Simulation summary

At the r²SCAN+rVV10 level, Fr2 Po1 S2 Sn1 (space group C2/m) shows an average QTAIM charge of Fr of 0.80 e, an average QTAIM charge of Sn of 1.24 e, an average QTAIM charge of Po of -0.69 e and an average QTAIM charge of S of -1.07 e. According to r²SCAN+rVV10, Bi2 Br1 Cl1 S2 (space group Pmm2) has an average QTAIM charge of Bi of 1.50 e, an average QTAIM charge of S of -0.93 e, an average QTAIM charge of Br of -0.52 e and an average QTAIM charge of Cl of -0.62 e. At the r²SCAN level, La2Pd2Au (space group P4/mbm) shows an average QTAIM charge of La of 1.50 e, an average QTAIM charge of Pd of -1.01 e and an average QTAIM charge of Au of -0.99 e. At the r²SCAN level, Ba2 Ce1 O6 Sn1 (space group Fm-3m) shows an average QTAIM charge of Ba of 1.59 e, an average QTAIM charge of Ce of 2.32 e, an average QTAIM charge of Sn of 2.54 e and an average QTAIM charge of O of -1.34 e. According to r²SCAN+U+rVV10, Br6 Tl2 W1 (space group I4/m) has an average QTAIM charge of Tl of 0.73 e, an average QTAIM charge of W of 1.83 e and an average QTAIM charge of Br of -0.55 e. According to r²SCAN+U, Be2 Cs1 F8 Ti1 (space group P-1) has an average QTAIM charge of Cs of 0.95 e, an average QTAIM charge of Be of 1.78 e, an average QTAIM charge of Ti of 2.25 e and an average QTAIM charge of F of -0.85 e. According to r²SCAN, CsLi3Cl4 (space group Cmcm) has an average QTAIM charge of Cs of 0.86 e, an average QTAIM charge of Li of 0.91 e and an average QTAIM charge of Cl of -0.90 e. At the r²SCAN level, Mg1 Rh2 Zr1 (space group Fm-3m) shows an average QTAIM charge of Mg of 1.58 e, an average QTAIM charge of Zr of 1.66 e and an average QTAIM charge of Rh of -1.62 e. According to r²SCAN+rVV10, Hf1 Pu2 Rb2 S6 (space group C2/m) has an average QTAIM charge of Rb of 0.82 e, an average QTAIM charge of Pu of 1.82 e, an average QTAIM charge of Hf of 2.26 e and an average QTAIM charge of S of -1.26 e. According to r²SCAN, As1 P1 Rh1 (space group P21/c) has an average QTAIM charge of Rh of -0.06 e, an average QTAIM charge of As of 0.15 e and an average QTAIM charge of P of -0.09 e. According to r²SCAN+rVV10, Au1 Cs3 O2 (space group P21/c) has an average QTAIM charge of Cs of 0.78 e, an average QTAIM charge of Au of 0.10 e and an average QTAIM charge of O of -1.22 e. At the r²SCAN level, Co2 Ni1 Rh3 (space group Cmmm) shows an average QTAIM charge of Co of 0.39 e, an average QTAIM charge of Ni of 0.16 e and an average QTAIM charge of Rh of -0.31 e. According to r²SCAN+rVV10, Br5 Cs1 Li1 Y1 (space group C2/c) has an average QTAIM charge of Cs of 0.86 e, an average QTAIM charge of Li of 0.90 e, an average QTAIM charge of Y of 2.10 e and an average QTAIM charge of Br of -0.77 e. According to r²SCAN, chkalovite (Na2BeSi2O6) has an average QTAIM charge of Na of 0.89 e, an average QTAIM charge of Be of 1.77 e, an average QTAIM charge of Si of 3.33 e and an average QTAIM charge of O of -1.70 e. At the r²SCAN level, Bi1 Ca1 O5 P1 (space group P-1) shows an average QTAIM charge of Ca of 1.66 e, an average QTAIM charge of Bi of 1.97 e, an average QTAIM charge of P of 3.86 e and an average QTAIM charge of O of -1.50 e. At the r²SCAN level, Be9 Sc1 Tc2 (space group P63/mmc) shows an average QTAIM charge of Sc of 1.48 e and an average QTAIM charge of Tc of -1.88 e. At the r²SCAN+rVV10 level, Au1 La3 N1 (space group Pnma) shows an average QTAIM charge of La of 1.35 e, an average QTAIM charge of Au of -2.21 e and an average QTAIM charge of N of -1.83 e. According to r²SCAN, B1 Rh6 Ta2 (space group Fm-3m) has an average QTAIM charge of Ta of 1.61 e, an average QTAIM charge of Rh of -0.58 e and an average QTAIM charge of B of 0.26 e. According to r²SCAN, Ni4 P2 Zr1 (space group P42/mnm) has an average QTAIM charge of Zr of 1.75 e, an average QTAIM charge of Ni of -0.02 e and an average QTAIM charge of P of -0.83 e. At the r²SCAN level, Be13 Mg1 (space group Fm-3c) shows an average QTAIM charge of Mg of 1.67 e and an average QTAIM charge of Be of -0.13 e. According to r²SCAN, Rb2PbF6 (space group P-3m1) has an average QTAIM charge of Rb of 0.92 e, an average QTAIM charge of Pb of 2.47 e and an average QTAIM charge of F of -0.72 e. At the r²SCAN level, MgPdIn3 (space group P21/c) shows an average QTAIM charge of Mg of 1.55 e, an average QTAIM charge of Pd of -1.24 e and an average QTAIM charge of In of -0.10 e. According to r²SCAN, Ca1 O4 Rh2 (space group Fd-3m) has an average QTAIM charge of Ca of 1.58 e, an average QTAIM charge of Rh of 1.33 e and an average QTAIM charge of O of -1.06 e. According to r²SCAN, Ag2In5 (space group I4/mmm) has an average QTAIM charge of Ag of -0.18 e and an average QTAIM charge of In of 0.07 e.